Calculated properties

Crystal; Symmetry; System; Method; Result
ordered Ag3In0.2Ga0.8; P4/mmm, #123; -; DFT (r2SCAN); "4d orbital population per Ag atom (occupied states) 9.8; E_F-referenced center of mass of the occupied Ag 4d partial DOS -5.10 eV; 5s orbital population per In atom (occupied states) 1.4; E_F-referenced center of mass of the occupied In 5s partial DOS -6.03 eV; 5p orbital population per In atom (occupied states) 2.5; E_F-referenced center of mass of the occupied In 5p partial DOS -3.43 eV"
beta-Mn-type Al2Mo3C; -; +3% (110) biaxial strain; PET-MAD-S 1.6 (machine-learned potential); average volume per atom 13.9 A^3/atom